Calculated properties

HSE06 run on Ag2CuPS4 (Aem2) finished: ΔE vs. I-4 order = 0.659 meV atom⁻¹